First-principles data

Calculations on 4H-Ag (P63/mmc) (-4.5% biaxial strain in the (0001) plane, other dimensions held) with DFT-LDA (remark: doubtful) yield an energy relative to the unstrained cell of 81.09 meV/atom.

With CHGNet 0.3.0 (machine-learned potential), we obtain for NiAs-type PtSn (under biaxial strain of -1.2% in the (0001) plane) (remark: doubtful: it relaxed to a cell whose proportions differ from the given one's by over 8%) an energy relative to the unstrained cell of 1.729 meV/atom and a mean in-plane stress, positive in tension of -1.071 GPa.

Calculations on zinc blende aluminum arsenide (F-43m, No. 216) (under biaxial strain of -2.25% in the (001) plane) with DFT (r2SCAN) yield an energy relative to the unstrained cell of 9.176 meV/atom and a mean in-plane stress, positive in tension of -2.912 GPa.

With SevenNet-l3i5 (machine-learned potential), we obtain for α-beryllium sulphate (under biaxial strain of +2% in the (001) plane) an energy relative to the unstrained cell of 1.407 meV/atom and a mean in-plane stress, positive in tension of 0.906 GPa.

Calculations on wurtzite gallium(III) nitride (P63mc, No. 186) (+1.6% (11-20) biaxial strain, out-of-plane dimension fixed) with Stillinger-Weber (force field) yield an energy relative to the unstrained cell of 8.767 meV/atom and a mean in-plane stress, positive in tension of 7.465 GPa.

Calculations on gallium-I ([010]–[001] shear strain: +5.4%) with SevenNet-l3i5 (machine-learned potential) yield an energy relative to the unstrained cell of 2.023 meV/atom and a shear stress of 0.577 GPa.

Calculations on fcc iridium ([001]–[110] shear strain: +2.25%) with GFN1-xTB (tight binding) yield an energy relative to the unstrained cell of 3.430 meV/atom and a shear stress of 2.979 GPa.

With DFT (r2SCAN), we obtain for HgSSeZn (R3m, No. 160) (uniaxial [0001] strain of -3.6%) an energy relative to the unstrained cell of 8.677 meV/atom and a uniaxial stress, positive in tension of -2.982 GPa.

With DFT-LDA, we obtain for rhombohedral Al4C3 (R-3m) (+0.8% uniaxial strain along [0001]) an energy relative to the unstrained cell of 0.786 meV/atom and a uniaxial stress, positive in tension of 2.924 GPa.

Calculations on MgZnO2 (R-3m) (+1.6% uniaxial strain along [1-100], other dimensions held) with DFT-LDA yield an energy relative to the unstrained cell of 2.539 meV/atom and a uniaxial stress, positive in tension of 5.413 GPa.

With Stillinger-Weber (force field), we obtain for zinc blende ZnS (uniaxial [110] strain of -1%) an energy relative to the unstrained cell of 0.414 meV/atom and a uniaxial stress, positive in tension of -0.703 GPa.

With PET-OMat-S (machine-learned potential), we obtain for Si7Sn (Pm, No. 6) (under biaxial strain of -1% in the (001) plane) an energy relative to the unstrained cell of 2.360 meV/atom and a mean in-plane stress, positive in tension of -1.724 GPa.

With GFN1-xTB (tight binding), we obtain for CuAu-type GaInP2 (+2% (001) biaxial strain, out-of-plane dimension fixed) an energy relative to the unstrained cell of 9.008 meV/atom and a mean in-plane stress, positive in tension of 2.867 GPa.

Calculations on zinc blende cadmium(II) sulfide (uniaxial [111] strain of +3.6%) with Stillinger-Weber (force field) yield an energy relative to the unstrained cell of 10.89 meV/atom and a uniaxial stress, positive in tension of 3.897 GPa.

Calculations on ZnO (F-43m) (-3% biaxial strain in the (111) plane, other dimensions held) with PET-MAD-S 1.6+D3(BJ) (machine-learned potential) yield an energy relative to the unstrained cell of 23.84 meV/atom and a mean in-plane stress, positive in tension of -11.37 GPa.

With DFT (PBE), we obtain for alpha-GeTe (R3m) (+2.4% biaxial strain in the (0001) plane, other dimensions held) an energy relative to the unstrained cell of 9.409 meV/atom and a mean in-plane stress, positive in tension of 2.292 GPa.